Calculated properties

DFT-PBEsol gives MoHf4N2 [I4/mmm, tetragonal] a bulk elastic modulus of 202 GPa.
DFT (r2SCAN) gives SrAl2S4 [I422] a bulk elastic modulus of 40 GPa.
DFT (r2SCAN) predicts that Ba3Cu2Sc2O5S2 [I4/mmm] has a bulk elastic modulus of 93 GPa.
DFT (r2SCAN) predicts that Te2SeO7 [Pmn21] has a bulk elastic modulus of 28 GPa.
DFT (r2SCAN) predicts that CaYAsS [R3m] has a bulk elastic modulus of 66 GPa.
DFT (r2SCAN) gives TiScGe4 [Amm2, orthorhombic] a bulk elastic modulus of 99 GPa.
r²SCAN+U predicts that MoSrF7 [P21, monoclinic] has a bulk elastic modulus of 59 GPa.
r²SCAN+rVV10 predicts that CsSb2S4 [P-1] has a bulk elastic modulus of 22 GPa.
rev-vdW-DF2 gives Sn2TeS6 [P-31m, trigonal] a bulk elastic modulus of 32 GPa.
DFT (r2SCAN) predicts that BaVO3 [Pm-3m] has a bulk elastic modulus of 187 GPa.
r²SCAN+rVV10 predicts that C12H20N14Ni [P-1, triclinic] has a bulk elastic modulus of 20 GPa.
r²SCAN+rVV10 gives InMg5As [P4/mmm, tetragonal] a bulk elastic modulus of 46 GPa.